Calculated properties

Formula	Symmetry	Case	Theory	Remark	Solution enthalpy at the solid solubility limit [eV]	Change in volume on solute incorporation [Å³ per solute atom]
Sr2IrO4	I41/acd	dilute Sb solute	r2SCAN	it replaces Ir	0.39	5.2
W2C	P-31m	dilute Sr solute on W's site	r2SCAN	-	3.54	11.2
A15 Mo3Al	Pm-3n	dilute Cu solute	r2SCAN	it replaces Al	0.51	-2.1
Ni3N	P6322	dilute Au solute	r2SCAN	it replaces Ni	1.97	8.6
Pd3Te2	No. 63	dilute solid solution of rhodium	r2SCAN	it replaces Pd	0.40	-2.7
Zr2Fe3Si	No. 194	dilute solid solution of phosphorus	r2SCAN	it replaces Si	0.68	-1.1
Nb3Te4	P63/m	dilute Mo solute	r2SCAN+rVV10	it replaces Nb	0.28	-2.2
Zr2TaRu5Si2	No. 127	dilute solid solution of barium	r2SCAN	it replaces Zr	2.83	12.0
CeZn3	No. 62	dilute solid solution of arsenic	r2SCAN	it replaces Zn	1.16	6.2
Nb3Se4	No. 176	dilute solid solution of aluminum	r2SCAN	it replaces Nb	1.07	7.2
Mn7Pd9	No. 139	dilute solid solution of scandium	r2SCAN	it replaces Mn	0.56	4.7
ZrSi2	Cmcm	dilute P solute	r2SCAN	it replaces Si	1.02	-1.3
Eu2Mn5Al12	No. 166	dilute solid solution of antimony	r2SCAN	it replaces Al	2.13	8.3